{"formula": "rock-salt LaAs", "xc": "G0W0 from HSE06 with spin-orbit coupling", "signed inversion gap at the G0W0 level (negative when bands are inverted) [eV]": 0.41, "G0W0 class margin [eV]": 0.41}